SOGGA gives Y3Ru2In (P4/mmm) a calculated energy gap of 0.0 eV.
r²SCAN+rVV10 predicts that amorphous Hf53Al39Nb8 oxide (remark: a learned potential made the glass) has a Cahill-Pohl lower limit to the thermal conductivity at 300 K of 1.0 W/(m·K), a Cahill minimum lattice thermal conductivity κ_min at high temperature of 1.2 W/(m·K), a v_L of 5.21 km/s and a shear wave speed of 2.80 km/s.
DFT-r2SCAN predicts that aluminogermanate sodalite Al3Li4Ge3O12Cl has a vibrational free energy F_vib at T = 50 K of 79 meV atom⁻¹, a vibrational free energy F_vib at T = 100 K of 78 meV atom⁻¹, a vibrational free energy F_vib at T = 200 K of 70 meV atom⁻¹, a vibrational free energy F_vib at T = 298 K of 56 meV atom⁻¹, a vibrational free energy F_vib at T = 600 K of -21 meV atom⁻¹ and a vibrational free energy F_vib at T = 1000 K of -176 meV atom⁻¹.
r²SCAN+rVV10 with HSE06 band edges gives O vacancy in Te2O3F2 (P-1) (site 2i at 0.39 0.15 0.07) (remark: further charges may be stable) a (2+/0) thermodynamic transition level above the valence band edge of 2.22 eV, a (2+/0) thermodynamic transition level below the conduction band edge of 2.44 eV, a (0/2-) thermodynamic transition level above the valence band edge of 3.34 eV and a (0/2-) thermodynamic transition level below the conduction band edge of 1.32 eV.
r²SCAN+U shifted to the HSE06 gap predicts that monoclinic AuUP2O8 (C2/m, #12) has a principal index of refraction at λ = 589 nm with vibration direction 36° from c of 1.80, a n_b(589 nm) of 1.85 and a refractive index for 589 nm light polarised at an angle of 51° to the a-axis of 1.96.
DFT-r2SCAN predicts that Ge0.6Al0.4O1.8 on top of GaN (remark: a learned potential made the glass) has a mass density of the insulator of 3.219 g/cm^3 and a high-frequency dielectric constant of the insulator of 2.498.
DFT-r2SCAN gives tetragonal AgRuZr2 (P4/mmm, #123) a nearest-neighbour bond length d(Zr–Ru) of 2.81 Å and a nearest-neighbour bond length d(Zr–Ag) of 3.01 Å.
DFT-PBEsol gives tetragonal Ti3Se (I-4, #82) a bulk modulus B of 140 GPa.
r²SCAN with HSE06 band edges predicts that Sb on Ge's site in Ag2GeS3 (Cmc21) has a number of unpaired electrons in the +1 charge state of 0.00, a number of unpaired electrons in the 0 charge state of 1 and a number of unpaired electrons in the -1 charge state of 0.00.
r²SCAN+SOC predicts that the (110) surface of CsK4H5 (C2/m) (11.5 Å film) has a calculated smallest direct gap of 2.749 eV.
r²SCAN+rVV10 gives SrTa2S6 (C2/m) a rigidity modulus of 19.1 GPa, a Young's modulus of 50.5 GPa, a Poisson's coefficient ν of 0.32, a density of 4.68 g/cm^3, a bulk modulus of 45.9 GPa and a universal anisotropy index A^U of 1.8.
PET-OMAD-S+D3(BJ) (machine-learned potential) gives Zn2Al2Se3Te2 (P-3m1) an elastic modulus C44 of 16.35 GPa and a ν (Hill average) of 0.291.
r²SCAN+U gives monoclinic MnMgGe2O6 (C2/c, #15) (at 600 K) a frequency below which phonons contribute 50% of κ_L in 100 nm grains of 82 cm⁻¹ and a frequency below which phonons contribute 90% of κ_L in 100 nm grains of 256 cm⁻¹.
DFT-r2SCAN gives cubic Bi4Rb3O12 (Im-3m, #229) a density of 7.08 g/cm^3, a ΔE vs. competing phases of 217 meV atom⁻¹, a cohesive energy E_c of 3.35 eV atom⁻¹ and a N(E_F) of 0.41 per eV per atom.
DFT-HSE06 predicts that garnet-type Al2Mg3Ge3O12 has a calculated energy gap of 5.5 eV.
LAK predicts that hexagonal Ni2W (P6/mmm, #191) has a volume per atom of 13 Å^3/atom.